When YCo4Si (P-6m2) is calculated with r²SCAN, the formation energy relative to the convex hull is 84 meV/atom, the atomisation energy per atom is 4.90 eV atom⁻¹, the density of states at the Fermi energy is 0.58 per eV per atom, the unrenormalised electronic heat capacity coefficient is 8.22 mJ/(mol K²) and the calculated density is 7.08 g/cm³.

We ran PBEsol+DMFT on Ti2AlC MAX phase (P63/mmc) and found that its Sommerfeld coefficient is 3.420 mJ/(mol K²). Experiment gives Ti2AlC (P63/mmc) a Sommerfeld coefficient of 4.6 mJ/(mol K²) (MAX phase, low-temperature heat capacity).

We ran r²SCAN on InAl2SbAs2 (P3m1) and found that its wavenumber of the lowest-lying optical phonon at the Brillouin zone centre (negative if imaginary) is 48.55 cm^-1, its α_V/3 (300 K) is 4.761 10⁻⁶/K, its α_⊥c(300 K) is 4.850 10⁻⁶/K, its linear thermal expansion coefficient parallel to the c axis at 300 K is 4.585 10⁻⁶/K, its Grüneisen γ(300 K) is 0.624 and its heat capacity at constant pressure (300 K) is 137.58 J/(mol K).

When Ca3AlSb3 (Pnma) is calculated with r²SCAN+rVV10, the constant-volume heat capacity (Cv, 50 K) is 63.0 J/(mol K), the constant-volume heat capacity (Cv, 100 K) is 121.1 J/(mol K), the constant-volume heat capacity (Cv, 200 K) is 156.8 J/(mol K), the constant-volume heat capacity (Cv, 298 K) is 165.9 J/(mol K), the constant-volume heat capacity (Cv, 600 K) is 172.2 J/(mol K) and the constant-volume heat capacity (Cv, 1000 K) is 173.6 J/(mol K).